DFT results

GFN1-xTB (tight binding) gives WTiS2Se2 (space group P-6m2) a cell volume V (6 atoms) of 105.9 Å³ and a volume per atom of 17.64 Å³.
LDA predicts that c-Zr3N4 (space group I-43d) has a cell volume V (28 atoms) of 295.9 Å³ and a volume per atom of 10.57 Å³.